Calculated properties

Formula  Symmetry  System  Method  Remark  Result
3C-SiC  -  phosphorus interstitial migration, +3 charge state  RPA+ on HSE06's orbitals  In r2SCAN a form with the displaced host atom further from the guest, or the host further rearranged, lies up to 0.5 eV below the lowest compact form; this method missed its lab check  migration barrier in all three dimensions 1.73 eV
ZrO2  P21/c  In migration by the interstitial mechanism, monoclinic, charge +1  HSE06  -  migration barrier within the (1 0 0) plane 2.03 eV
ordered ferroelectric HfZrO4  -  germanium interstitial migration, neutral  r2SCAN  -  migration barrier along [0 0 1] 1.39 eV; upper-bound estimate of the (0 1 0) in-plane migration energy barrier 1.52 eV; upper bound on the 3D migration barrier 1.96 eV
α-quartz GeO2  -  tin interstitial migration, +2 charge state  r2SCAN  -  migration barrier along [0 0 1] 0.17 eV; upper bound on the 3D migration barrier 1.39 eV
corundum Al2O3  -  diffusion of the Ge_Al-V_Al complex, -2 charge state  HSE06  -  migration barrier within the (0 0 1) plane 2.35 eV; peak energy of the highest guest-atom jump 2.35 eV
AlN  P63mc  Sn migration by the interstitial mechanism, wurtzite, charge +4  r2SCAN  r2SCAN's barrier changed by -0.40 eV from the smaller supercell to the larger, so it may not be converged in the cell's size; In r2SCAN a form with the displaced host atom further from the guest, or the host further rearranged, lies up to 0.5 eV below the lowest compact form  migration barrier within the (0 0 1) plane 2.61 eV; upper bound on the 3D migration barrier 2.94 eV
beta-W  -  migration of the tungsten vacancy, path: the easiest  r2SCAN on a learned potential's paths  -  Em 2.37 eV
α-quartz SiO2  -  diffusion of the C_O-V_O complex, -2 charge state  CCSD(T) embedded in RPA+  The r2SCAN search in the smaller supercell gave a path whose top lies 0.4 eV above this path's highest saddle in that same cell; In r2SCAN a form with the empty site further from the guest, or the host further rearranged, lies up to 0.8 eV below the lowest compact form; The r2SCAN search in 72 sites also met a path whose top is at only about 4.2 eV; The lowest form's or the saddle's largest moves, in the smaller cell and then in HSE06, add up to over 0.8 Å, so HSE06's value is less sure; In earlier runs, with structures that HSE06 relaxed itself, its barrier was 4.41 eV, so r2SCAN's may not suit this or the later methods; this method missed its lab check  migration barrier along [0 0 1] 4.53 eV
zincblende ZnSe  -  gallium interstitial migration, +3 charge state  HSE06  -  energy barrier for three-dimensional migration 1.97 eV